Ag2Al3 (I4/mmm) | r2SCAN meta-GGA | unit cell volume: 167.8 Å³ | number of atoms in the cell: 10